Computed values

| Crystal | Symmetry | Functional | Result |
|---|---|---|---|
| CaMg3O4 | Pmmm | PET-OMat-S+D3(BJ) (machine-learned potential) | unit-cell volume 84.32 Å³; number of formula units Z 1 |
| Bi2Mn2Ca | P21/m | r2SCAN | unit-cell volume (Z = 2) 264.9 Å³ |
| Ga5N2As3 | Imm2 | r2SCAN | unit-cell volume (20 atoms) 349.2 Å³ |
| Ba4GeTeBr2 | P2/m | SevenNet-l3i5 (machine-learned potential) | unit-cell volume 330.6 Å³; number of atoms in the cell 8 |
| AlGaN2 | P-6m2 | PBE | unit-cell volume 43.17 Å³; number of formula units Z 1 |
| SnPO3 | P21/c | r2SCAN | unit-cell volume (Z = 4) 414.6 Å³ |
| Pb2FeHgO4 | P4/mmm | PET-OMat-S (machine-learned potential) | unit-cell volume 149.0 Å³; number of atoms in the cell 8 |
| SrLi4Sb2 | R-3m | PBEsol | unit-cell volume (hexagonal axes) 471.9 Å³; number of formula units Z 3; volume per atom 22.47 Å³ |
| Y6ScInN8 | R-3m | LAK | unit-cell volume (hexagonal axes) 689.1 Å³; number of atoms in the cell 48 |
| MgSb2Se4 | C2/m | r2SCAN+rVV10 | unit-cell volume (Z = 2) 363.0 Å³ |
| Cd2SSe | P3m1 | PBEsol+D3 | unit-cell volume (8 atoms) 208.5 Å³ |
| CoCuInSb | Pmn21 | vdW-DF3-opt2 | unit-cell volume 133.5 Å³; number of atoms in the cell 8; volume per atom 16.69 Å³ |
| FeRuNbSc | F-43m | MACE-MPA-0 (machine-learned potential) | unit-cell volume (16 atoms) 250.6 Å³; volume per atom 15.66 Å³ |
| CsRbNa4AsP | C2 | r2SCAN | unit-cell volume 1018 Å³; number of atoms in the cell 32; volume per atom 31.81 Å³ |
| NaCl-type BiSc | - | PET-OMat-S (machine-learned potential) | unit-cell volume 220.4 Å³; number of formula units Z 4; volume per atom 27.55 Å³ |
| YCsSe2 | R-3m | PBEsol | unit-cell volume (hexagonal axes, Z = 3) 374.7 Å³ |